r²SCAN gives ScMgZn4 (#216) an interband ε2 (3 eV) of 11 and an interband ε2 (5 eV) of 6.4.

r²SCAN predicts that YMnAlS4 (#74) has a field gradient Vzz (Al) of -0.70 ×10²¹ V/m², a field gradient's asymmetry (Al) of 0.58, a quadrupole coupling size (Al) of 2.49 MHz and a highest NQR line (Al) of 0.706 MHz.

r²SCAN predicts that WCu6Sn (#123) (using the WRh6Sn cell parameters) has a density of states within about 0.2 eV of the Fermi level of 0.601 states/eV per atom.

r²SCAN with HSE06 band edges predicts that a substitutional vanadium impurity at the hafnium site in Ca2Hf7O16 (#148) (Wyckoff position 3a (0, 0, 0)) (remark: further charges may be stable) has a unpaired electrons (charge +1) of 0.00, a unpaired electrons (charge 0) of 1, a unpaired electrons (charge -1) of 2 and a unpaired electrons (charge -2) of 3.

r²SCAN predicts that Zr4RuCu (Cmmm) has a width of hyperbolic range of 0.00 eV and a mean interband ε2 from 800 to 2500 nm of 49.

r²SCAN+rVV10 predicts that Sr3CaPt (#15) has a mean Bader basin volume (Sr) of 38.9 Å³, a mean Bader basin volume (Ca) of 39.3 Å³ and a mean Bader basin volume (Pt) of 56.7 Å³.

r²SCAN predicts that Mn6AlP4 (#187) has a nearest neighbours (Mn–P) of 2.27 Å and a nearest neighbours (Al–P) of 2.70 Å.

r²SCAN gives Ca5AuGa2 (#140) a unscreened plasma energy of free electrons of 2.42 eV, a lowest plasmon of 3.61 eV, a width of clear window above plasmon of 0.00 eV, a plasmonic quality −ε1/ε2 at 633 nm of 0.39, a sunlight absorbed by an opaque piece of 38 % and a daylight through a 10 nm film of 34 %.

r²SCAN+U shifted to the HSE06 gap gives Ca3Fe2Zr2SiO12 (I41/acd) a refractive index at 589 nm (across c) of 1.96 and a refractive index at 589 nm (along c) of 1.95.

PBEsol gives HfTiZn2 (Fm-3m) a calculated band gap of 0.00 eV.

PET-OMAD-S (machine-learned potential) predicts that Pb3CdS3Se (R3m) (remark: without LO-TO splitting) has a top optical phonon of 231 cm⁻¹.

r²SCAN predicts that MgAl2TiO6 (#146) has an elastic constant (C15) of 4.1 GPa.

r²SCAN gives CaIrB (#64) a colour CIELAB (L*) of 74, a colour CIELAB (a*) of -1, a colour CIELAB (b*) of -1 and a colour CIELAB (C*) of 1.

optB86b-vdW predicts that cubic potassium zinc fluoride has a calculated least direct gap of 5.54 eV.

r²SCAN predicts that Mg2GaAs (#166) has a field gradient Vzz (Ga) of 2.75 ×10²¹ V/m², a field gradient's asymmetry (Ga) of 0.00, a quadrupole coupling size (Ga) of 11.4 MHz, a highest NQR line (Ga) of 5.68 MHz, a field gradient Vzz (As) of 3.48 ×10²¹ V/m² and a field gradient's asymmetry (As) of 0.00.

r²SCAN+rVV10 gives SnPbO2 (#6) (SL with (m, n) = (3, 3)) a hole mass (harmonic mean over directions) of 1.390 m_e.

HSE06 gives Co2FeV3(PO4)6 (#1) a sizes of the largest moments within atomic spheres (Fe) of 4.05 μB, a sizes of the largest moments within atomic spheres (Co) of 2.71 μB and a sizes of the largest moments within atomic spheres (V) of 1.51 μB.

r²SCAN+U gives KGeWO5 (#15) a Neel temperature of 34 K, a mean field temperature of 59 K, a Curie Weiss temperature of 27 K, a magnon bandwidth of 48 meV, a fastest magnon speed of 8.9 km/s and a slowest magnon speed of 3.6 km/s.

r²SCAN+rVV10 predicts that Sn4PSe3 (#139) has a nearest neighbours (Sn–P) of 2.77 Å and a nearest neighbours (Sn–Se) of 2.92 Å.

r²SCAN predicts that Bi3Re2O9 (#12) has an energy of formation of -1.34 eV per atom.

HISS predicts that Y5S6 (C2/m) has a density of states within about 0.4 eV of the Fermi level of 0.305 states/eV per atom.

PET-OMat-S (machine-learned potential) predicts that DyZr2N3 (#164) has a volume of 12.8 Å³ per atom.

PET-OMat-S (machine-learned potential) gives CsNa2As (Fm-3m) a lowest optical phonon at the zone centre (negative if imaginary) of 56.56 cm⁻¹.

r²SCAN predicts that WAl12 (#204) has an interband ε2 (3 eV) of 22 and an interband ε2 (5 eV) of 6.7.

r²SCAN gives Sn2PbSi (P-6m2) (-3% uniaxial strain along [0001]) a lowest optical phonon at the zone centre (negative if imaginary) of 17.19 cm⁻¹.

r²SCAN gives Ni2CoSe2 (#72) a largest spin moment within a sphere of 0.62 μB.

mTASK gives TaIrGe (F-43m) a hole mass (harmonic mean over directions) of 0.607 m_e.

r²SCAN gives LuCu4Al8 (I4/mmm) a colour CIELAB (L*) of 85, a colour CIELAB (a*) of 0.00, a colour CIELAB (b*) of -1 and a colour CIELAB (C*) of 1.

r²SCAN predicts that Sc2Ni3Ga5 (Cmc21) has a mean Bader charge (Sc) of 1.55 e, a mean Bader charge (Ni) of -0.84 e and a mean Bader charge (Ga) of -0.12 e.

r²SCAN with HSE06 band edges predicts that the point defect N(O) in PZT 80/20 (Pb5Zr4TiO15) (#8) (Wyckoff position 2a (0.4, 0, 0.42)) has a transition level above valence band (+3/+2) of 1.17 eV, a transition level below conduction band (+3/+2) of 2.82 eV, a transition level above valence band (0/-1) of 1.24 eV and a transition level below conduction band (0/-1) of 2.75 eV.

optPBE-vdW predicts that Ce2IrRh5B2 (#139) (remark: doubtful: it includes the strain energy of another functional's geometry) has an energy of formation of -0.71 eV per atom.

r²SCAN+rVV10 predicts that tetragonal AgAuF4(100) on an anosovite-type Ta3N5(110) substrate has a work of separation of 1.04 J/m², a shortest distance across of 1.96 Å and an interface dipole of 1.20 eV.